r2SCAN+U run on Ta4Cu2O11 [#20] finished: bulk modulus = 187 GPa
DFT-r2SCAN run on CrCo4Ga3 [P4/mmm] finished: largest spin moment within a sphere = 1.78 μB
DFT-r2SCAN run on Ag3PdCa4 [#25] finished: colour CIELAB (L*) = 85, colour CIELAB (a*) = 0.00, colour CIELAB (b*) = 5, colour CIELAB (C*) = 5
DFT-r2SCAN run on Ga4In3AgSr2 [#115] finished: mean Bader charge (Sr) = 1.39 e, mean Bader charge (Ag) = -0.50 e, mean Bader charge (In) = -0.26 e, mean Bader charge (Ga) = -0.37 e
DFT-r2SCAN run on NiAs-type FeSb finished: nearest neighbours (Fe–Fe) = 2.55 Å, nearest neighbours (Fe–Sb) = 2.68 Å
r2SCAN with HSE06 band edges run on brannerite-type V2ZnO6, hydrogen in an interstitial position, optimal growth conditions for forming the defect finished: formation energy with Fermi level at valence band top (charge +1) = -2.03 eV, formation energy with Fermi level at valence band top (charge 0) = 0.41 eV
DFT-r2SCAN run on ZnFe2MoN [#123] finished: volume = 11.9 Å³/atom
r2SCAN+rVV10 run on Bi3InMnSc [#186] finished: calculated band gap = 0.00 eV
DFT-r2SCAN run on Rb2HAsO4·6H2O [#9] finished: hole mass (at 3° from a) = 19 m_e, hole mass (along b) = 20 m_e, hole mass (at 3° from the normal to the ab plane) = 36 m_e
r2SCAN+rVV10 run on PtTa2Se4S2 [#12] finished: colour CIELAB (L*) = 64, colour CIELAB (a*) = -1, colour CIELAB (b*) = 0.00, colour CIELAB (C*) = 1
DFT-r2SCAN run on InPt2Mg3 [#65] finished: nearest neighbours (Mg–Pt) = 2.79 Å, nearest neighbours (Pt–In) = 2.82 Å, nearest neighbours (Mg–In) = 2.85 Å
DFT-PBEsol run on V6SiAs [#200] finished: lowest optical phonon at the zone centre (negative if imaginary) = 158.1 cm⁻¹
r2SCAN+rVV10 run on C4H14F4N2Si [P21/c] finished: nearest neighbours (N–H) = 1.02 Å, nearest neighbours (H–C) = 1.09 Å, nearest neighbours (Si–F) = 1.68 Å
DFT-r2SCAN run on Au3Mg4 [#166] finished: states at the Fermi level = 0.26 per eV per atom
r2SCAN+rVV10 run on C8H9N3O3 [#4] finished: mean Bader basin volume (C) = 9.6 Å³, mean Bader basin volume (H) = 5.1 Å³, mean Bader basin volume (O) = 16.4 Å³, mean Bader basin volume (N) = 11.6 Å³
r2SCAN, intrinsic part, bands filled at 300 K run on Hf5O2 [C2/c] finished: spin Hall conductivity in r2SCAN with the spin along its own flow = 219 ħ/e S/cm, spin Hall conductivity in r2SCAN = -369 ħ/e S/cm